Computed values

* orthorhombic MgPbSSe (No. 25): PET-OMat-S (machine-learned potential) unit cell volume (4 atoms) 124.6 Å³
* orthorhombic ordered HgS0.25Se0.25Te0.5 (No. 38): GGA-PBEsol cell volume V (16 atoms) 490.7 Å³, volume per atom 30.67 Å³
* hexagonal ZnCr2B (No. 194): PET-OMat-S (machine-learned potential) unit cell volume (8 atoms) 91.45 Å³
* rhombohedral CoV3Mo2 (No. 166): PET-OMat-S (machine-learned potential) volume of the conventional unit cell (hexagonal axes) 247.5 Å³, number of atoms in the cell 18, volume per atom 13.75 Å³
* tetragonal HgAg2F4 (No. 96): r2SCAN+rVV10 unit cell volume 396.8 Å³, number of formula units Z 4
* PtP2H2 (P-3m1): r2SCAN+rVV10 conventional cell volume 67.55 Å³, number of atoms in the cell 5
* YAl (Pm-3m): r²SCAN volume of the unit cell (Z = 1) 46.72 Å³
* tetragonal CuTh6Ge2 (No. 140): r²SCAN volume of the conventional unit cell 975.2 Å³, number of formula units Z 4, volume per atom 27.09 Å³